## silicon (001) contacted by lutetium monosilicide, with Ir segregation
r2SCAN with HSE06 band edges results
remark: this method failed its lab check
n-type Schottky barrier height: 0.37 eV
p-type Schottky barrier height: 0.75 eV

## NiSi on Si(001), with segregated La
r2SCAN with HSE06 band edges results
remark: this method failed its lab check
n-type Schottky barrier height: 0.31 eV
p-type Schottky barrier height: 0.81 eV

## monoclinic cobalt monogermanide (001) contact on tetragonal CZTSe (001)
r2SCAN+rVV10 with HSE06 band edges results
remark: this method failed a lab check: a barrier's change between two metals on one substrate
n-type Schottky barrier height: 0.09 eV
p-type Schottky barrier height: 0.67 eV

## hexagonal Hf5Al3N (10-10) contact on tetragonal CdZnTe2 (100) [zincblende (110)]
r2SCAN+rVV10 with HSE06 band edges results
remark: this method failed a lab check: a barrier's change between two metals on one substrate
n-type Schottky barrier height: 0.26 eV
p-type Schottky barrier height: 1.27 eV